{"formula": "Tl3VSe4", "sg": "I-43m", "case": "Br on Se's site", "xc": "r²SCAN+rVV10 with HSE06 band edges", "emission width at 300 K (hole capture at charge 0) [eV]": 0.31}
{"formula": "tetragonal ordered Mg₀.₅Hg₀.₅SiP₂", "sg": "I4̄, No. 82", "case": "As(Si), crystallographic site 2d, (x, y, z) = (0, 0.5, 0.75)", "xc": "r²SCAN with HSE06 band edges", "emission width at 300 K (hole capture at charge 0) [eV]": 0.27}
{"formula": "orthorhombic O₄Sr₂Zr", "sg": "Pbam, No. 55", "case": "Tb(Sr)", "xc": "r²SCAN with HSE06 band edges", "remark": "further charges may be stable", "emission width at 300 K (hole capture at charge 0) [eV]": 0.65}
{"formula": "La2ZnPtO6", "sg": "P21/c", "case": "N on O's site, site 4e at 0.26 0.7 0.05", "xc": "r²SCAN with HSE06 band edges", "emission width at 300 K (electron capture at charge 0) [eV]": 0.50}
{"formula": "hexagonal CuLa₃Se₇Sn", "sg": "P6₃, No. 173", "case": "Sb(Sn)", "xc": "r²SCAN+rVV10 with HSE06 band edges", "emission width at 300 K (electron capture at charge +1) [eV]": 0.32}
{"formula": "ordered Hf₀.₅Zr₀.₅O₂", "sg": "Cmmm, No. 65", "case": "Cu(Hf)", "xc": "r²SCAN with HSE06 band edges", "emission width at 300 K (electron capture at charge -1) [eV]": 0.62}
{"formula": "monoclinic Ag₂SiTe₃", "sg": "Cc, No. 9", "case": "V(Te), 4a (0.39, 0.42, 0.11)", "xc": "r²SCAN+rVV10 with HSE06 band edges", "emission width at 300 K (hole capture at charge -1) [eV]": 0.20}
{"formula": "rutile GeO₂", "case": "C(O)", "xc": "r²SCAN with HSE06 band edges", "remark": "further charges may be stable", "emission width at 300 K (hole capture at charge -1) [eV]": 0.60}
{"formula": "orthorhombic AlLaO₃", "sg": "Cmcm, No. 63", "case": "V(O), site (0, 0.31, 0.09), multiplicity 8, Wyckoff letter f", "xc": "r²SCAN with HSE06 band edges", "emission width at 300 K (electron capture at charge +2) [eV]": 0.75}
{"formula": "Y3TaO7", "sg": "C2221", "case": "N on O's site, site 4b at 0 0.43 0.25", "xc": "r²SCAN with HSE06 band edges", "emission width at 300 K (electron capture at charge 0) [eV]": 0.70}
{"formula": "LaAgOTe", "sg": "P4/nmm", "case": "V on La's site", "xc": "r²SCAN with HSE06 band edges", "remark": "further charges may be stable", "emission width at 300 K (electron capture at charge 0) [eV]": 0.55}
{"formula": "24R-CSi", "sg": "R3m, No. 160", "case": "Al(C), 3a (0, 0, 0.24)", "xc": "r²SCAN with HSE06 band edges", "remark": "further charges may be stable", "emission width at 300 K (hole capture at charge -1) [eV]": 0.41}